Calculated properties

| Formula | Space group | Method | Remark | Result |
|---|---|---|---|---|
| Mg3SeTe2 | P-3m1 | DFT-LDA | - | volume of the unit cell 142.5 Å³; number of atoms in the cell 6 |
| Mg2CdS2Se | R3m, No. 160 | GGA-PBEsol | - | volume of the unit cell (hexagonal axes, Z = 3) 438.9 Å³ |
| Ca6MnO8 | Fm-3m | r2SCAN meta-GGA | - | volume of the unit cell 823.2 Å³; number of formula units Z 4; volume per atom 13.72 Å³ |
| Ge2SnS3 | P-3m1, No. 164 | DFT-LDA | - | volume of the unit cell 119.5 Å³; number of formula units Z 1; volume per atom 19.91 Å³ |
| Pt6Rh9Ti3H2 | C2, No. 5 | r2SCAN meta-GGA | - | volume of the unit cell 532.0 Å³; number of formula units Z 2; volume per atom 13.30 Å³ |
| Al2AgCuNi4 | Cmmm, No. 65 | GGA-PBEsol | - | volume of the unit cell (16 atoms) 190.8 Å³ |
| CuLa2LiO2Se2 | P4/nmm, No. 129 | r2SCAN meta-GGA | - | volume of the unit cell 297.1 Å³; number of atoms in the cell 16 |
| Fe3Mn2 | C2/m, No. 12 | MEAM (force field) | - | volume of the unit cell (10 atoms) 119.4 Å³ |
| Zn4CdS3Se2 | Cm, No. 8 | Stillinger-Weber (force field) | - | volume of the unit cell 439.7 Å³; number of formula units Z 2; volume per atom 21.98 Å³ |
| ZnIr3 | P4/mmm, No. 123 | SevenNet-l3i5 (machine-learned potential) | - | volume of the unit cell (Z = 1) 58.21 Å³ |
| Ga3N2P | C2 | GGA-PBEsol | - | volume of the unit cell 332.3 Å³; number of atoms in the cell 24; volume per atom 13.85 Å³ |
| Sn3Ti3ZrHf2 | Amm2, No. 38 | r²SCAN+SOC | - | volume of the unit cell (18 atoms) 369.6 Å³ |
| InCsTe2 | C2/c, No. 15 | SCAN | - | volume of the unit cell (Z = 16) 2812 Å³; volume per atom 43.94 Å³ |
| AlPt3Fe2 | P4/mmm, No. 123 | r2SCAN meta-GGA | - | volume of the unit cell (Z = 1) 84.12 Å³ |
| BSiAsN4 | R3, No. 146 | MACE-MPA-0 (machine-learned potential) | - | volume of the unit cell (hexagonal axes, 21 atoms) 276.6 Å³; volume per atom 13.17 Å³ |
| GaOsNbSr | F-43m, No. 216 | HSE06 hybrid DFT | - | volume of the unit cell (16 atoms) 289.1 Å³ |
| Al5As3Sb2 | Imm2, No. 44 | TM | - | volume of the unit cell 499.6 Å³; number of formula units Z 2 |
| Cr2BiNa3S6 | C2/m, No. 12 | r2SCAN meta-GGA | - | volume of the unit cell (Z = 2) 478.3 Å³; volume per atom 19.93 Å³ |
| Al2GeO | I-42d | GGA-PBEsol | - | volume of the unit cell 251.6 Å³; number of atoms in the cell 16 |
| VHf | P-6m2, No. 187 | MACE-MPA-0 (machine-learned potential) | - | volume of the unit cell 36.10 Å³; number of formula units Z 1; volume per atom 18.05 Å³ |
| NaBiSnB12C7N12H16 | P1 | r²SCAN+rVV10 | - | volume of the unit cell (50 atoms) 497.0 Å³; volume per atom 9.940 Å³ |
| HfAlB4 | P6/mmm | r2SCAN meta-GGA | - | volume of the unit cell 55.20 Å³; number of atoms in the cell 6 |
| In2Au6Sb | C2/m, No. 12 | r2SCAN meta-GGA | doubtful: it relaxed to a cell whose proportions differ from the given one's by over 8% | volume of the unit cell 365.3 Å³; number of formula units Z 2 |
| RuMg2La4Sr2O12 | I4/mmm, No. 139 | r2SCAN meta-GGA | - | volume of the unit cell (Z = 2) 569.5 Å³; volume per atom 13.56 Å³ |
| BeLi6Si2 | R-3m, No. 166 | GGA-PBE | - | volume of the unit cell (hexagonal axes) 418.8 Å³; number of formula units Z 3 |
| ZrPd8 | I4/mmm | r2SCAN meta-GGA | - | volume of the unit cell 278.5 Å³; number of atoms in the cell 18; volume per atom 15.47 Å³ |
| NiMoGe2 | P4mm, No. 99 | GGA-PBEsol | - | volume of the unit cell 59.52 Å³; number of atoms in the cell 4 |
| ZrPtS2Se2 | Pm | r²SCAN+rVV10 | - | volume of the unit cell 132.2 Å³; number of formula units Z 1 |
| Ga2AlN3 | P3m1 | GGA-PBEsol | - | volume of the unit cell 133.0 Å³; number of formula units Z 2; volume per atom 11.09 Å³ |
| TaInO2S2 | Cmmm, No. 65 | SevenNet-l3i5 (machine-learned potential) | - | volume of the unit cell 205.3 Å³; number of atoms in the cell 12 |
| Si5GeC4 | Cm, No. 8 | GGA-PBE | - | volume of the unit cell (20 atoms) 255.3 Å³; volume per atom 12.77 Å³ |
| In3MgBa2 | Cm, No. 8 | MACE-MPA-0 (machine-learned potential) | - | volume of the unit cell 398.6 Å³; number of atoms in the cell 12 |